DFT results

We ran DFT-r2SCAN on LaMnC in P-1, triclinic and found that its E above hull is 78 meV per atom, its atomisation energy per atom is 5.08 eV atom⁻¹, its total density of states (TDOS) at EF is 0.28 per eV per atom, its unrenormalised electronic heat capacity coefficient is 1.98 mJ/(mol K²) and its crystallographic density Dx is 6.31 g/cm^3. We ran PBEsol+DMFT on Ni3Pt4Cu in P4/mmm, tetragonal (at 5 GPa) and found that its coefficient of the T-linear term in the electronic heat capacity is 49.608 mJ/(mol K²). We ran DFT-r2SCAN on Zr9Mo4Pd in P63/mmc, hexagonal and found that its E above hull is 15 meV per atom, its atomisation energy per atom is 5.71 eV atom⁻¹, its total density of states (TDOS) at EF is 1.01 per eV per atom, its unrenormalised electronic heat capacity coefficient is 33.3 mJ/(mol K²) and its crystallographic density Dx is 7.52 g/cm^3. When Sc2ZnB6 in Pbam, orthorhombic is calculated with DFT-r2SCAN, the E above hull is 30 meV per atom, the atomisation energy per atom is 5.76 eV atom⁻¹, the total density of states (TDOS) at EF is 0.19 per eV per atom, the unrenormalised electronic heat capacity coefficient is 3.96 mJ/(mol K²) and the crystallographic density Dx is 4.23 g/cm^3. When Sr3In(BO3)3 in R-3, rhombohedral is calculated with DFT-r2SCAN, the vib. entropy (50 K) is 21 J/(mol K), the vib. entropy (100 K) is 83 J/(mol K), the vib. entropy (200 K) is 206 J/(mol K), the vib. entropy (298 K) is 306 J/(mol K), the vib. entropy (600 K) is 523 J/(mol K) and the vib. entropy (1000 K) is 709 J/(mol K). We ran DFT-r2SCAN on Zr3In7 in C2/m, monoclinic and found that its E above hull is 13 meV per atom, its atomisation energy per atom is 3.75 eV atom⁻¹, its total density of states (TDOS) at EF is 0.44 per eV per atom, its unrenormalised electronic heat capacity coefficient is 10.3 mJ/(mol K²) and its crystallographic density Dx is 8.05 g/cm^3. When K2PaOs3O12 in R-3m is calculated with DFT-r2SCAN, the E above hull is 63 meV per atom, the atomisation energy per atom is 5.49 eV atom⁻¹, the total density of states (TDOS) at EF is 0.37 per eV per atom, the unrenormalised electronic heat capacity coefficient is 15.7 mJ/(mol K²), the crystallographic density Dx is 6.40 g/cm^3 and the formation enthalpy with spin-orbit coupling is -1.811 eV atom⁻¹. When PtBi2Se in R-3m is calculated with r2SCAN+rVV10, the E above hull is 98 meV per atom, the atomisation energy per atom is 3.73 eV atom⁻¹, the total density of states (TDOS) at EF is 0.42 per eV per atom, the unrenormalised electronic heat capacity coefficient is 4.00 mJ/(mol K²), the crystallographic density Dx is 11.53 g/cm^3 and the formation enthalpy with spin-orbit coupling is -0.158 eV atom⁻¹. We ran DFT-r2SCAN on Y2Mg17 in R-3m, rhombohedral and found that its E above hull is 14 meV per atom, its atomisation energy per atom is 1.99 eV atom⁻¹, its total density of states (TDOS) at EF is 0.39 per eV per atom, its unrenormalised electronic heat capacity coefficient is 17.5 mJ/(mol K²) and its crystallographic density Dx is 2.16 g/cm^3. When a thin film exposing the (111) face of VRu3 (t ≈ 9 Å, outermost Ru atoms replaced with Zn) is calculated with PBEsol+DMFT, the coefficient of the T-linear term in the electronic heat capacity is 10.028 mJ/(mol K²). When MoGeAs in C2/m, monoclinic is calculated with DFT-r2SCAN, the E above hull is 55 meV per atom, the atomisation energy per atom is 4.29 eV atom⁻¹, the total density of states (TDOS) at EF is 0.11 per eV per atom, the unrenormalised electronic heat capacity coefficient is 0.78 mJ/(mol K²) and the crystallographic density Dx is 8.00 g/cm^3. In experiments on Er2Al (Pnma), the density is 8.062 g/cm³ (X-ray density). We ran DFT-r2SCAN on Er2Al in Pnma, orthorhombic and found that its E above hull is 0.0 meV per atom, its total density of states (TDOS) at EF is 0.71 per eV per atom, its unrenormalised electronic heat capacity coefficient is 4.98 mJ/(mol K²) and its crystallographic density Dx is 7.90 g/cm^3.